[HSE06+BSE] MgVO3 in Cmcm, -3% uniaxial strain parallel to [001]: lowest direct exciton binding energy = 3.307 eV, energy of the lowest optically active exciton = 2.929 eV
[HSE06+BSE] C6H5FN2 in P-1, under 4.5 GPa: lowest direct exciton binding energy = 1.456 eV, energy of the lowest optically active exciton = 3.254 eV, index of refraction n at a wavelength of 589 nm accounting for electron-hole attraction = 1.995
[HSE06+BSE] Te2Se in P6_3mc, 2D sheet, thickness 1 layer: lowest direct exciton binding energy = 0.251 eV, energy of the lowest optically active exciton = 1.309 eV
[HSE06+BSE] Ba2ScAuO6 in Fm-3m: lowest direct exciton binding energy = 0.858 eV
[HSE06+BSE] CO2 in R-3m, at 0.5 GPa: lowest direct exciton binding energy = 5.091 eV, energy of the lowest optically active exciton = 7.905 eV, strong optical absorption onset E_onset at 10 μm⁻¹ = 7.680 eV, reflectivity at 589 nm = 4.420 %, n at 589 nm = 1.532; vs lab value: CO2 (cubic) at ambient pressure: refractive index = 1.4 (at 589 nm, solid CO2)
[HSE06+BSE] beta-cristobalite SiO2 in I-42d: lowest direct exciton binding energy = 1.295 eV, index of refraction n at a wavelength of 589 nm accounting for electron-hole attraction = 1.524; vs lab value: SiO2 (quartz, P3121): refractive index = 1.553 (at 589.3 nm, 293 K); SiO2 (α-quartz, P3121): exciton binding energy = 0.6 eV (single crystal, approximate, absorption edge minus first exciton peak)
[G0W0+BSE] monoclinic ZrO2 in P21/c, +3% shear strain between [010] and [100]: lowest direct exciton binding energy = 0.479 eV, energy of the lowest optically active exciton = 4.879 eV, index of refraction n at a wavelength of 589 nm accounting for electron-hole attraction = 2.291; vs lab value: unstrained ZrO2 (baddeleyite, P21/c): refractive index = 2.19 (at 589 nm)
[HSE06+BSE] CdCN2 in R-3m, +3.6% [11-20]/[0001] shear strain: lowest direct exciton binding energy = 0.448 eV, index of refraction n at a wavelength of 589 nm accounting for electron-hole attraction = 2.177
[HSE06+BSE] hexagonal La2O3 in P-3m1, uniaxial [11-20] strain of +3%, laterally clamped (remark: doubtful): lowest direct exciton binding energy = 0.518 eV, index of refraction n at a wavelength of 589 nm accounting for electron-hole attraction = 2.199; vs lab value: unstrained La2O3 (P-3m1): refractive index = 2.03 (at 589 nm)
[HSE06+BSE] Ta2O5 in C2/m: lowest direct exciton binding energy = 0.776 eV, energy of the lowest optically active exciton = 4.102 eV, strong optical absorption onset E_onset at 10 μm⁻¹ = 3.960 eV, reflectivity at 589 nm = 12.15 %, n at 589 nm = 2.070; vs lab value: Ta2O5 (phase not stated): refractive index = 2.24 (single crystal, at 514.5 nm)
[HSE06+BSE] BaLaBiZrO6 in R3 (remark: doubtful): lowest direct exciton binding energy = 0.493 eV, energy of the lowest optically active exciton = 4.452 eV, strong optical absorption onset E_onset at 10 μm⁻¹ = 4.316 eV, reflectivity at 589 nm = 15.07 %, n at 589 nm = 2.269